| formula | symmetry | case | functional | remark | result |
|---|---|---|---|---|---|
| BaAl2(P2O7)2 | P-1, #2 | Ti(Al) center | r2SCAN with HSE06 band edges | - | ZPL (h⁺ capture at q = 0) 3.95 eV; structural relaxation energy after a defect of charge 0 captures a hole 1.12 eV; average phonon energy for hole capture in charge state 0 106 meV; lower bound on the electron–phonon coupling strength (Huang–Rhys S) for hole capture at defect charge 0 10.5; classical activation barrier to radiationless hole capture at a centre of charge 0 1.79 eV; vertical emission energy for radiative hole capture by the 0 state 2.83 eV |
| C9H12N2O4 | P2_1, #4 | - | r2SCAN+rVV10 | - | electron effective mass along b 2.3 mₑ; me* along a 6.3 mₑ |
| AlCrO3 | R-3 | - | HSE06 | - | atomic volume 9.0 Å3/atom |
| TlAgCoBr4 | I-4, #82 | - | HSE06 | - | magnitude of the largest Co magnetic moment within atomic spheres 2.64 Bohr magnetons |
| Rb3NaTh2S6 | C2/m, #12 | - | HSE06 | - | calculated electronic band gap 3.88 eV |
| FeCoP(100) surface | Pnma, #62 | Fe termination above Co | r²SCAN | - | work function φ 4.08 eV |
| MoPd5 | Cmmm, #65 | - | r²SCAN | - | unit-cell parameter a 3.922 angstrom; cell parameter along the b axis 11.65 angstrom; length of lattice vector c 3.911 angstrom; ρ_calc 11.67 g/cm3; mean NN distance 2.707 angstrom; minimum distance between any two atoms 2.697 angstrom |
| K2PtBr4 | P4/mmm, #123 | - | PBEsol | - | lowest zone-center optical phonon frequency (negative if imaginary) 48.45 cm⁻¹ |
| Na2BeSiO4 | P2_1/c, #14 | - | r²SCAN | - | average atomic basin volume of sodium from Bader analysis 8.3 Å³; average atomic basin volume of beryllium from Bader analysis 1.4 Å³; average atomic basin volume of silicon from Bader analysis 2.8 Å³; average atomic basin volume of oxygen from Bader analysis 16.3 Å³ |
| K3BaPr4CuSeS8 | Pmm2, #25 | - | r2SCAN+rVV10 with independent particles and HSE06's gap, at long wavelengths | - | long-wavelength birefringence in the independent-particle approximation 0.160; independent-particle refractive index in the long-wavelength limit 2.21 |
| Ca3Mg2Cu2As4 | P-3m1 | - | r²SCAN | - | hole conductivity effective mass (directional harmonic mean) 0.163 mₑ |
| YAl7N8 | Cm, No. 8 | Mn substitutional on Y | r2SCAN with HSE06 band edges | Its formation energy is below zero at every Fermi level, so either the crystal takes up this defect in bulk, or a competing phase that would limit it isn't listed | ZPL (h⁺ capture at q = -1) 2.55 eV; structural relaxation energy after a defect of charge -1 captures a hole 0.70 eV; average phonon energy for hole capture in charge state -1 75 meV; lower bound on the electron–phonon coupling strength (Huang–Rhys S) for hole capture at defect charge -1 9.3; classical activation barrier to radiationless hole capture at a centre of charge -1 1.22 eV; vertical emission energy for radiative hole capture by the -1 state 1.85 eV |